{"compound": "triclinic TlPS2Se2", "space_group": "P1", "method": "PBEsol", "unit cell volume [Å³]": 157.3, "number of atoms in the cell": 6}
{"compound": "orthorhombic neodymium oxychloride (NdOCl)", "space_group": "Cmme", "method": "MACE-MPA-0 (machine-learned potential)", "volume of the conventional unit cell (12 atoms) [Å³]": 225.3}
{"compound": "tetragonal ditungsten boride (W2B)", "space_group": "I4/mcm", "method": "PET-OMAD-S (machine-learned potential)", "conventional cell volume (Z = 4) [Å³]": 145.9}
{"compound": "triclinic Fe9O10", "space_group": "P-1", "method": "r2SCAN+U", "unit cell volume (Z = 1) [Å³]": 198.4, "volume per atom [Å³]": 10.44}
{"compound": "ZnSc2S4", "space_group": "Fd-3m", "method": "HSEsol", "unit-cell volume (56 atoms) [Å³]": 1129}
{"compound": "orthorhombic Al2MoBO6", "space_group": "Pnma", "method": "r2SCAN+U", "cell volume V [Å³]": 367.2, "number of atoms in the cell": 40}
{"compound": "dehydroxylated pyrophyllite (Al2Si4O11)", "space_group": "P-1", "method": "SevenNet-0+D3(BJ) (machine-learned potential)", "unit cell volume [Å³]": 223.4, "number of atoms in the cell": 17, "volume per atom [Å³]": 13.14}
{"compound": "MgCdSSe", "space_group": "Pmm2", "method": "PET-OMat-S (machine-learned potential)", "unit cell volume [Å³]": 105.6, "number of atoms in the cell": 4}
{"compound": "rhombohedral Ta2Ag3W3", "space_group": "R-3m", "method": "EAM (force field)", "volume of the unit cell (hexagonal axes) [Å³]": 408.4, "number of atoms in the cell": 24}
{"compound": "monoclinic Fe3Pd3PtNi2", "space_group": "Cm", "method": "PBEsol", "unit cell volume (18 atoms) [Å³]": 230.5, "volume per atom [Å³]": 12.81}
{"compound": "ZrMo2O8", "space_group": "C2/c", "method": "PBEsol", "volume of the unit cell (Z = 4) [Å³]": 568.5}
{"compound": "HgMn3S2Te2", "space_group": "R3m", "method": "PBEsol", "remark": "not the ground state", "volume of the unit cell (hexagonal axes) [Å³]": 621.5, "number of atoms in the cell": 24}
{"compound": "cubic Cs3RbO2", "space_group": "Pn-3m", "method": "MACE-MPA-0 (machine-learned potential)", "cell volume (12 atoms) [Å³]": 369.2, "volume per atom [Å³]": 30.77}
{"compound": "tetragonal TaTiN", "space_group": "P4/nmm", "method": "PBEsol", "volume of the unit cell (6 atoms) [Å³]": 73.98}
{"compound": "cubic ScPtNiSn", "space_group": "F-43m", "method": "r2SCAN+rVV10", "volume of the conventional unit cell [Å³]": 260.4, "number of atoms in the cell": 16}
{"compound": "monoclinic Ba6Se3TeS2", "space_group": "C2/m", "method": "HSE06", "unit-cell volume (24 atoms) [Å³]": 875.7}
{"compound": "orthorhombic Ca3Mg4Au4", "space_group": "Immm", "method": "r²SCAN", "unit cell volume [Å³]": 503.1, "number of atoms in the cell": 22}
{"compound": "orthorhombic copper carbodiimide (CuCN2)", "space_group": "Cmcm", "method": "PET-OMat-S (machine-learned potential)", "conventional cell volume [Å³]": 165.5, "number of atoms in the cell": 16}
{"compound": "tetragonal GaAlN2", "space_group": "P-4m2", "method": "PBEsol", "cell volume [Å³]": 87.33, "number of formula units Z": 2}
{"compound": "rhombohedral ZnPbSSe", "space_group": "R3m", "method": "SevenNet-0 (machine-learned potential)", "remark": "doubtful: it relaxed to a cell whose proportions differ from the given one's by over 8%", "unit cell volume (hexagonal axes) [Å³]": 312.4, "number of formula units Z": 3}
{"compound": "orthorhombic SiGeC2", "space_group": "Ama2", "method": "GFN1-xTB (tight binding)", "unit cell volume [Å³]": 237.1, "number of formula units Z": 4}
{"compound": "rhombohedral ZrSi7C8", "space_group": "R3m", "method": "GFN1-xTB (tight binding)", "volume of the conventional unit cell (hexagonal axes) [Å³]": 574.0, "number of atoms in the cell": 48, "volume per atom [Å³]": 11.96}
{"compound": "rhombohedral NiAuAg2", "space_group": "R3m", "method": "EAM (force field)", "volume of the unit cell (hexagonal axes, 12 atoms) [Å³]": 189.3}
{"compound": "hexagonal Ti6CuAlGa", "space_group": "P-6", "method": "PBEsol", "unit cell volume [Å³]": 142.6, "number of formula units Z": 1}
{"compound": "monoclinic Mg3ZnGe4O12", "space_group": "C2", "method": "PBE", "unit cell volume (40 atoms) [Å³]": 454.5}
{"compound": "trigonal CsFeS2O8", "space_group": "P-3m1", "method": "PBE+U", "cell volume [Å³]": 204.5, "number of atoms in the cell": 12}
{"compound": "Ca2SSe", "space_group": "P-6m2", "method": "LDA", "cell volume [Å³]": 113.0, "number of formula units Z": 1}
{"compound": "orthorhombic PrCo2Al8", "space_group": "Pbam", "method": "r²SCAN", "volume of the unit cell (44 atoms) [Å³]": 709.3, "volume per atom [Å³]": 16.12}
{"compound": "dhcp palladium", "method": "optB88-vdW", "cell volume V (4 atoms) [Å³]": 61.21, "volume per atom [Å³]": 15.30}
{"compound": "rhombohedral Sc6TeO12", "space_group": "R-3", "method": "PBEsol", "cell volume V (hexagonal axes) [Å³]": 640.9, "number of formula units Z": 3}
{"compound": "monoclinic CdMg3Te4", "space_group": "Pm", "method": "PET-OMAD-S (machine-learned potential)", "volume of the conventional unit cell [Å³]": 268.5, "number of formula units Z": 1}
{"compound": "monoclinic LaCuTeS", "space_group": "P2_1/c", "method": "r²SCAN", "cell volume V (Z = 4) [Å³]": 381.0}